Simulation summary

| formula | space group | functional | result |
|---|---|---|---|
| orthorhombic CoAl₅ | Pmmm | r²SCAN | cell volume 85.54 Å³; number of atoms in the cell 6 |
| MgSO4 | Cmcm | r²SCAN | unit cell volume 263.0 Å³; number of atoms in the cell 24 |
| monoclinic Y(TeO₃)F | P2₁/m | r²SCAN | unit-cell volume (12 atoms) 211.8 Å³ |
| rhombohedral gallium phosphide (GaP) | R3̄m | GGA-PBEsol | volume of the unit cell (hexagonal axes) 242.3 Å³; number of atoms in the cell 12 |
| monoclinic TiNbW₂C₃ | Cm | GGA-PBEsol | volume of the unit cell 159.2 Å³; number of formula units Z 2 |
| argutite (germanium dioxide) | - | GGA-PBEsol | conventional cell volume 56.55 Å³; number of formula units Z 2; volume per atom 9.425 Å³ |
| LiAuSb | P4/nmm | BLYP | cell volume V (Z = 2) 148.4 Å³ |
| cubic Sc₄FeGa₁₂ | Im3̄m | r²SCAN | cell volume V 566.8 Å³; number of atoms in the cell 34; volume per atom 16.67 Å³ |
| monoclinic sodium pyrosulfate (Na₂S₂O₇) | C2 | HSEsol | conventional cell volume (22 atoms) 288.0 Å³ |
| Nb4AuC2Sb | P-6m2 | r²SCAN | unit cell volume (8 atoms) 123.7 Å³ |
| rhombohedral ordered In₀.₅Ga₀.₅Sb₀.₅As₀.₅ | R3m | GGA-PBEsol | conventional cell volume (hexagonal axes, 12 atoms) 342.7 Å³ |
| tetragonal Nd₂NiO₄ | I4/mmm | GGA-PBE | unit cell volume 182.5 Å³; number of formula units Z 2 |